Within HSE06 + spin-orbit coupling, electron carriers in c-sodium thioantimonate is found to have a highest power factor over relaxation time (with a coefficient of at least 100 microvolt per K, 300 K) of 5.5 ×10¹⁰ W/(m K² s).
Within r2SCAN + spin-orbit coupling, p-type carriers in Mg3SeS2 (Immm) is found to have a highest power factor over relaxation time (300 K) of 13 ×10¹⁰ W/(m K² s), a highest power factor over relaxation time (600 K) of 29 ×10¹⁰ W/(m K² s) and a highest power factor over relaxation time (900 K) of 55 ×10¹⁰ W/(m K² s).
Holes in Cu3NbTe3S (R3m) was studied in r2SCAN + spin-orbit coupling (remark: The undoped crystal's own electrons and holes change the coefficient by 10 μV/K or more up to 10¹⁸ per cm³ at 900 K, and the second set's often at heavier doping and lower temperature too. Those values hang on the gap, and on giving electrons and holes the same relaxation time. r2SCAN usually makes a gap too narrow. HSE06 gives these bands a gap of 1.39 eV), where its highest power factor over relaxation time (300 K) equals 6.7 ×10¹⁰ W/(m K² s), its highest power factor over relaxation time (600 K) equals 20 ×10¹⁰ W/(m K² s) and its highest power factor over relaxation time (900 K) equals 32 ×10¹⁰ W/(m K² s).
Within r2SCAN + spin-orbit coupling, holes in orthorhombic Sr2Si (Pnma) (remark: The undoped crystal's own electrons and holes change the coefficient by 10 μV/K or more up to 10¹⁸ per cm³ at 600 K and up to 10¹⁹ at 900 K, and the second set's often at heavier doping and lower temperature too. Those values, of which some even have their sign reversed, hang on the gap, and on giving electrons and holes the same relaxation time. r2SCAN usually makes a gap too narrow) is found to have a highest power factor over relaxation time (300 K) of 11 ×10¹⁰ W/(m K² s), a highest power factor over relaxation time (600 K) of 20 ×10¹⁰ W/(m K² s) and a highest power factor over relaxation time (900 K) of 27 ×10¹⁰ W/(m K² s).
Holes in CaAu2GeSe4 (I222) was studied in r2SCAN + spin-orbit coupling (remark: The undoped crystal's own electrons and holes change the coefficient by 10 μV/K or more up to 10¹⁸ per cm³ at 900 K, and the second set's often at heavier doping and lower temperature too. Those values hang on the gap, and on giving electrons and holes the same relaxation time. r2SCAN usually makes a gap too narrow. HSE06 gives these bands a gap of 1.52 eV), where its highest power factor over relaxation time (300 K) equals 4.2 ×10¹⁰ W/(m K² s), its highest power factor over relaxation time (600 K) equals 10 ×10¹⁰ W/(m K² s) and its highest power factor over relaxation time (900 K) equals 16 ×10¹⁰ W/(m K² s).
P-type carriers in Ag2BaGeSe4 (I222) was studied in r2SCAN + spin-orbit coupling (remark: The undoped crystal's own electrons and holes change the coefficient by 10 μV/K or more up to 10¹⁸ per cm³ at 600 K and up to 10¹⁹ at 900 K, and the second set's often at heavier doping and lower temperature too. Those values hang on the gap, and on giving electrons and holes the same relaxation time. r2SCAN usually makes a gap too narrow. HSE06 gives these bands a gap of 0.93 eV), where its highest power factor over relaxation time (300 K) equals 2.6 ×10¹⁰ W/(m K² s), its highest power factor over relaxation time (600 K) equals 7.3 ×10¹⁰ W/(m K² s) and its highest power factor over relaxation time (900 K) equals 13 ×10¹⁰ W/(m K² s).
Within r2SCAN + spin-orbit coupling, electron carriers in PtNa2O2 (Immm) is found to have a highest power factor over relaxation time (300 K) of 25 ×10¹⁰ W/(m K² s), a highest power factor over relaxation time (600 K) of 64 ×10¹⁰ W/(m K² s) and a highest power factor over relaxation time (900 K) of 90 ×10¹⁰ W/(m K² s).
Within HSE06 + spin-orbit coupling, p-type carriers in Rb2Se3 (Cmc2_1) is found to have a highest power factor over relaxation time (300 K) of 8.4 ×10¹⁰ W/(m K² s), a highest power factor over relaxation time (600 K) of 11 ×10¹⁰ W/(m K² s) and a highest power factor over relaxation time (900 K) of 11 ×10¹⁰ W/(m K² s).
P-type carriers in CaBaGeO4 (P2_1/m) was studied in r2SCAN + spin-orbit coupling, where its highest power factor over relaxation time (300 K) equals 14 ×10¹⁰ W/(m K² s), its highest power factor over relaxation time (600 K) equals 17 ×10¹⁰ W/(m K² s) and its highest power factor over relaxation time (900 K) equals 18 ×10¹⁰ W/(m K² s).
P-type carriers in Sb2AsSe2 (C2/m) was studied in r2SCAN + spin-orbit coupling (remark: The undoped crystal's own electrons and holes change the coefficient by 10 μV/K or more up to 10¹⁹ per cm³ at 300 K, up to 10¹⁹ at 600 K and up to 10²⁰ at 900 K, and the second set's often at heavier doping and lower temperature too. Those values, of which some even have their sign reversed, hang on the gap, and on giving electrons and holes the same relaxation time. r2SCAN usually makes a gap too narrow. HSE06 gives these bands a gap of 0.29 eV), where its highest power factor over relaxation time (300 K) equals 6.1 ×10¹⁰ W/(m K² s), its highest power factor over relaxation time (600 K) equals 17 ×10¹⁰ W/(m K² s) and its highest power factor over relaxation time (900 K) equals 30 ×10¹⁰ W/(m K² s).
Within HSE06 + spin-orbit coupling, electron carriers in Bi2Ba2S5 (C2/m) is found to have a highest power factor over relaxation time (300 K) of 13 ×10¹⁰ W/(m K² s), a highest power factor over relaxation time (600 K) of 27 ×10¹⁰ W/(m K² s) and a highest power factor over relaxation time (900 K) of 38 ×10¹⁰ W/(m K² s).
Electron carriers in W2CuBiO8 (P-1) was studied in r2SCAN + spin-orbit coupling (remark: The undoped crystal's own electrons and holes change the coefficient by 10 μV/K or more up to 10¹⁹ per cm³ at 900 K, and the second set's often at heavier doping and lower temperature too. Those values hang on the gap, and on giving electrons and holes the same relaxation time. r2SCAN usually makes a gap too narrow. HSE06 gives these bands a gap of 1.81 eV), where its highest power factor over relaxation time (300 K) equals 13 ×10¹⁰ W/(m K² s), its highest power factor over relaxation time (600 K) equals 25 ×10¹⁰ W/(m K² s) and its highest power factor over relaxation time (900 K) equals 29 ×10¹⁰ W/(m K² s).